Computed values

Crystal; Symmetry; Theory; Result
VNi₆Si; P4/mmm; r2SCAN; V magnetic moment 0.37 μ_B
Li4Mn3NbS8; R-3m; r2SCAN; "Mn magnetic moment 4.09 μ_B; Nb magnetic moment 0.40 μ_B"
Mn₃Ge; Pmmn; r2SCAN; Ge magnetic moment -0.06 μ_B
MnCo₂ZnN; P4/mmm; r2SCAN; "Mn magnetic moment 2.96 μ_B; Co magnetic moment 1.31 μ_B; Zn magnetic moment -0.10 μ_B"